- VTi3C4 (Cmmm, No. 65): r2SCAN meta-GGA electron-phonon coupling constant λ 0.515, electrons' mean free path at 300 K 5.304 nm